{"compound": "Cu₃NiCa₆Li₂As₆", "space_group": "P6̄2m", "method": "BEEF-vdW", "magnetic moment per atom [μ_B/atom]": 0.00}
{"compound": "AlCuAg₂Se₄", "space_group": "I4̄", "method": "r²SCAN", "shear modulus G [GPa]": 7.8, "elastic modulus (E) [GPa]": 22.3, "lateral contraction ratio ν": 0.44, "density ρ [g cm⁻³]": 5.43, "modulus of hydrostatic compression [GPa]": 61.4, "A^U": 5.2}
{"compound": "ZrCuKTeS₂", "space_group": "Cmcm", "method": "r²SCAN+rVV10", "abs(C_Q) for Cu [MHz]": 9.02, "highest Cu NQR frequency [MHz]": 4.51, "Zr-site V_zz [×10²¹ V/m²]": 5.52, "(V_xx − V_yy)/V_zz at the Zr site": 0.39, "abs(C_Q) for Zr [MHz]": 23.5, "highest Zr NQR frequency [MHz]": 6.85}
{"compound": "GaZnRh₂Sr₂", "space_group": "Ibam", "method": "r²SCAN", "Ga 4p orbital occupancy per atom": 2.1, "occupied Ga 4p band center relative to the Fermi level [eV]": -3.24}